Calculated properties

FeNi2 in #62; PBEsol; total spin moment per formula unit: 3.95 μB
Li2Te in P-43m; HSE06; total magnetic moment: 0.00 μB per formula unit
Pt2CuHg2 in #139; r2SCAN; total magnetic moment: 0.00 μB/formula unit
Ge2ON2 in #36; r²SCANh; magnetic moment: 0.00 μB/formula unit
LiGeO2F in #6; r2SCAN; total spin moment: 0.00 μB/formula unit
NaSr4Cu2Si2Cl3 in #166; r²SCAN+rVV10; total spin moment: 0.00 μB per formula unit
HgGaSbTe in #160; HSE06+D3; net magnetic moment: 0.00 μB/formula unit
PbSnSe2 in #99; vdW-DF3-opt2; total magnetization per formula unit: 0.00 μ_B
V2S3O9 in P1; PBE+U; total spin moment: 0.00 μB/formula unit
Cs2ErInBr6 in #14; r²SCAN+rVV10 (remark: 4f moments left out); magnetic moment per formula unit: 0.00 μB
NaCa2Sb in #166; HSE06; total magnetic moment: 0.00 μB per formula unit
V4Si2O11 in #2; r²SCAN+U (remark: the magnetic order is undecided); magnetic moment per formula unit: 0.00 μB